First-principles data

We ran MACE-MPA-0 (machine-learned potential) on Sr3BeN2O (P4/mmm) and found that its bulk modulus is 78 GPa.